First-principles data

InBaF6 (space group P2/c) | r2SCAN | energy above hull: 91 meV/atom | cohesive energy: 4.15 eV/atom | density: 4.95 g/cm³
MoAgSbO6 (space group P-31c), missing oxygen atom (v_O), optimal growth conditions for forming the defect | r²SCAN with HSE06 band edges (remark: further charges may be stable; The perfect crystal gains by a distortion that a defect or a carrier set off in another calculation, so it is probably unstable at 0 K, and these numbers are for the undistorted form) | formation energy with Fermi level in mid gap: 0.91 eV
PtBaH4 (space group Immm), temp. 300 K | r2SCAN | lattice thermal conductivity: 4.8 W/(m K) | isotopically pure lattice thermal conductivity: 4.9 W/(m K) | lattice thermal conductivity in 100 nm grains: 3.8 W/(m K) | lattice thermal diffusivity: 3.2 mm²/s | isochoric heat capacity: 1.51 MJ/(m³ K)
Zn4Fe2Mn (space group R-3m) | r2SCAN | density of states within about 0.2 eV of the Fermi level: 0.606 states/eV per atom | spin polarisation near the Fermi level: -42.46 % | largest spin moment on one atom: 3.183 μB
Ag3TaSe2S2 (space group Cmm2) | r²SCAN+rVV10 | rms displacement along one axis at 298 K (Ag): 0.191 Å | rms displacement along one axis at 298 K (Ta): 0.112 Å | rms displacement along one axis at 298 K (Se): 0.152 Å | rms displacement along one axis at 298 K (S): 0.148 Å
In2Au3PdCa2 (space group P3m1), under biaxial strain of -1% in the (0001) plane | vdW-DF | density of states within about 0.2 eV of the Fermi level: 0.471 states/eV per atom
MnNi12Zn3 (space group P4/mmm) | r²SCAN+SOC | spin magnetisation: 0.61 T
Ru2BiO7 (space group I212121), (110) slab | r2SCAN | work function: 6.3 eV
Pt8Pd (space group I4/mmm) | GFN1-xTB (tight binding) | lowest optical phonon at the zone centre (negative if imaginary): 74.26 cm⁻¹
Ca5Al (space group Cmmm) | r2SCAN | mean Bader charge (Ca): 0.60 e | mean Bader charge (Al): -3.02 e
UTl2Br4F2 (space group C2/m) | r²SCAN+U | magnetisation: 0.087 T
ordered Sc0.8Ga0.2N (space group Immm) | PBEsol | lowest optical phonon at the zone centre (negative if imaginary): 91.67 cm⁻¹
tetragonal calcium tungstate | DD-PBE0 | calculated smallest direct gap: 6.426 eV
GaNb5As2 (space group I4/mcm) | r2SCAN | bulk modulus: 191 GPa
CuPdO2 (space group Pmmm), temperature: 300 | Boltzmann equation in PET-MAD, on a structure that the potential relaxed and DFT didn't | mean lattice thermal conductivity at 300 K by the Boltzmann equation in a learned potential: 41.26 W/(m K) | lattice thermal conductivity in its best direction at 300 K by the Boltzmann equation in a learned potential: 57.89 W/(m K) | lattice thermal conductivity in its worst direction at 300 K by the Boltzmann equation in a learned potential: 31.26 W/(m K) | ratio of the best direction's lattice thermal conductivity to the worst's at 300 K by the Boltzmann equation in a learned potential: 1.85 | mean lattice thermal conductivity with one isotope of each element at 300 K by the Boltzmann equation in a learned potential: 43.80 W/(m K) | mean width of the phonons, as a share of their frequency, at 300 K by the Boltzmann equation in a learned potential: 0.85 %
AuNi3La2Si4 (space group P-4m2) | r2SCAN (remark: metallic, and in good metals electrons carry most of the heat) | bulk over shear modulus: 1.88 | longitudinal sound speed: 5.43 km/s | transverse sound speed: 3.03 km/s | mean sound speed: 3.37 km/s | Debye temperature: 392 K | minimum lattice thermal conductivity: 0.97 W/(m K)
SnCuLaS3 (space group Pnma) | r2SCAN | hole mass (along b): 0.72 m_e | hole mass (along a): 1.9 m_e | hole mass (along c): 2.4 m_e
ordered Mg0.5Hg0.25Zn0.25S (space group I-42m), (102) slab | r2SCAN | surface ionization energy: 6.5 eV
Zr5In2C3 (space group R-3m) | r2SCAN | shear modulus: 98.0 GPa | Young's modulus: 238 GPa | Poisson ratio: 0.21 | density: 6.91 g/cm³ | hydrostatic bulk modulus: 138 GPa | universal anisotropy index: 0.08
Pt8PdFe2 (space group C2/m) | r2SCAN | plasma frequency: 3.89 eV | rms Fermi velocity: 3.42 ×10⁵ m/s | resistivity times mean free path: 13.1 ×10⁻¹⁶ Ω m² | lowest plasma frequency: 3.43 eV | highest plasma frequency: 4.16 eV | resistivity times mean free path along best axis: 10.6 ×10⁻¹⁶ Ω m²
SnZnCuAgSe4 (space group I-4), substitutional lithium on the zinc site (Li_Zn), optimal growth conditions for forming the defect | r²SCAN+rVV10 with HSE06 band edges | formation energy with Fermi level in mid gap: 0.31 eV
BiTi2Hf2Sb (space group I4mm), substitutional cadmium on the antimony site (Cd_Sb), 1 out of 5 | r2SCAN | density of states within about 0.4 eV of the Fermi level: 0.673 states/eV per atom
Al3Pu (space group Pm-3m) | r2SCAN | interband ε2 (3 eV): 19 | interband ε2 (5 eV): 9.9
Bi3CeTl4S8 (space group R-3m) | r²SCAN+rVV10 shifted to the HSE06 gap | refractive index at 589 nm (across c): 3.42 | refractive index at 589 nm (along c): 3.53